Calculated properties

| Crystal | Theory | Reversible work per unit area to separate the interface into two free surfaces [J/m2] | min(W_sep, 2γ_metal) [J/m2] | Contact angle [degrees] | Film–substrate separation [Å] |
|---|---|---|---|---|---|
| Au(001)/RhSi(001) interface | r2SCAN+rVV10 | 2.39 | 2.39 | 45 | 1.98 |